Ta2WB5 (Cmcm)
functional: PBE
total spin moment: 0.00 μB/formula unit

Rb2Hg2InPb (C2/m)
functional: r2SCAN
total spin moment: 0.00 μB/formula unit

LiAt (P63/mmc)
functional: r²SCAN+rVV10
total spin moment: 0.00 μB/formula unit

Ir2Co (C2/m)
functional: r2SCAN
remark: other calculations of this phase find no net moment
total spin moment: 2.46 μB/formula unit

CaLaY14 (Amm2)
functional: r2SCAN
total spin moment: 1.14 μB/formula unit

Ni3In (Pm-3m)
functional: LDA
total spin moment: 0.00 μB/formula unit

Cd3SiAs6 (Pnn2)
functional: r²SCAN+rVV10
total spin moment: 0.00 μB/formula unit

PdBe5 (F-43m)
functional: r2SCAN
total spin moment: 0.00 μB/formula unit

Ge9Se16F4 (P1)
functional: r²SCAN+rVV10
total spin moment: 0.00 μB/formula unit

Fe5Pt4 (I4/mmm)
functional: MS-B86bl
total spin moment: 16.18 μB/formula unit

NbFe3B2 (Cmmm)
functional: r2SCAN
total spin moment: 2.10 μB/formula unit

SiPF7 (P213)
functional: r²SCAN+rVV10
total spin moment: 0.00 μB/formula unit

Zr3NS4 (R-3m)
functional: r2SCAN
total spin moment: 0.00 μB/formula unit

Nb2MnSi6 (C222)
functional: PBE
remark: another spin order may be lower
total spin moment: 0.89 μB/formula unit

Mn3(PO4)2 (P21/c)
functional: HSE06
total spin moment: 0.00 μB/formula unit

Re3Te2Cl5 (I-4)
functional: r²SCAN+rVV10
total spin moment: 0.00 μB/formula unit